{"formula": "NaSrZnBi", "sg": "Imm2, #44", "xc": "r²SCANh+SOC", "unit cell volume (Z = 2) [Å³]": 237.7, "volume per atom [Å³]": 29.72}
{"formula": "K2PdH6", "sg": "Fm-3m, #225", "xc": "r²SCAN+rVV10", "volume of the conventional unit cell (36 atoms) [Å³]": 522.7, "volume per atom [Å³]": 14.52}
{"formula": "Pd2Si", "sg": "P-62m", "xc": "MACE-MPA-0 (machine-learned potential)", "volume of the conventional unit cell [Å³]": 130.1, "number of atoms in the cell": 9}
{"formula": "Mg2LuAg", "sg": "F-43m, #216", "xc": "vdW-DF-C09", "unit cell volume [Å³]": 330.8, "number of atoms in the cell": 16}